Computed values

[DFT-r2SCAN] Co₃GeSi₂Zr₃ in P6̄2m: bulk modulus = 156 GPa